DFT results

When the cubic CuI(100)/TlCl(100) heterointerface, lattice match 2 is calculated with r2SCAN+rVV10 with HSE06 band edges, the valence offset (film less substrate) is -0.636 eV and the conduction offset (film less substrate) is -0.346 eV.
When Y2PtCu3Al4 (P-4m2, No. 115) is calculated with DFT (r2SCAN), the electrons per atom (filled shells, Al 3p) is 2.5 and the band centre from the Fermi level (filled shells, Al 3p) is -2.94 eV.